Computed values

compound  space group  theory  lead of the best antiparallel order over parallel spins by the RPA [meV per magnetic atom]
Cl12F4Fe4Si  F-43m, cubic  derived from the RPA on the spins' coupling (on r2SCAN+U's orbitals)  83